Simulation summary

According to rVV10, BiSbTe5 in Cm (-1% uniaxial strain along [010]) (remark: without LO-TO splitting) has a highest zone-center phonon of 158 cm⁻¹.
At the r2SCAN level, Ba2Ti3O8 in C2/m (remark: has imaginary modes; without LO-TO splitting) shows a highest zone-center phonon of 692 cm⁻¹.